First-principles data

Q: What does r2SCAN+rVV10 give for trigonal ordered ZnSe0.2S0.8 in P3m1?
A: The bulk modulus B0 is 78 GPa.